First-principles data

When a neutral La-on-Bi antisite (site 1 of 2) in LaBi2AlO6 [R3] (30-atom cell) is calculated with r2SCAN meta-GGA, the average outward displacement of the defect's nearest neighbors is 0.012 Å and the maximum atomic displacement in the host lattice is 0.189 Å.

We ran r2SCAN meta-GGA on neutral Sn on the Ge site (site 1 of 2) in orthorhombic SnHfGe$_2$O$_8$ [Imm2] (36-atom simulation cell) and found that its average outward displacement of the defect's nearest neighbors is 0.110 Å and its maximum atomic displacement in the host lattice is 0.155 Å.

When a neutral missing S atom in monoclinic Na$_2$KPO$_3$S [Cm] (32-atom simulation cell) is calculated with r2SCAN meta-GGA, the average outward displacement of the defect's nearest neighbors is -0.241 Å and the maximum atomic displacement in the host lattice is 0.256 Å.

We ran r2SCAN meta-GGA on neutral Pd on the Ti site (6-fold site) in monoclinic PdTi$_{10}$Sb$_5$ [C2] (32-atom simulation cell) and found that its average outward displacement of the defect's nearest neighbors is 0.009 Å and its maximum atomic displacement in the host lattice is 0.059 Å.

When neutral Te on the Se site (site 3 of 4) in trigonal Zn$_2$MgSe$_2$Te [P3m1] (48-atom simulation cell) is calculated with r2SCAN meta-GGA, the average outward displacement of the defect's nearest neighbors is 0.140 Å and the maximum atomic displacement in the host lattice is 0.143 Å.

When a neutral missing Y atom (16-fold site) in monoclinic NiCo$_6$Fe$_2$Y$_3$ [C2/m] (36-atom simulation cell) is calculated with r2SCAN meta-GGA, the average outward displacement of the defect's nearest neighbors is -0.046 Å and the maximum atomic displacement in the host lattice is 0.559 Å.

We ran DFT (PBEsol) on a neutral missing Cd atom (site 2 of 3) in tetragonal ordered CdSe$_{0.6}$Te$_{0.4}$ [I-4m2] (30-atom simulation cell) and found that its average outward displacement of the defect's nearest neighbors is -0.162 Å and its maximum atomic displacement in the host lattice is 0.207 Å.

We ran HSE06 hybrid DFT on a neutral Al vacancy (site 1 of 2) in Al4ZrTiO10 [Amm2] (48-atom cell) and found that its average outward displacement of the defect's nearest neighbors is 0.166 Å and its maximum atomic displacement in the host lattice is 0.342 Å.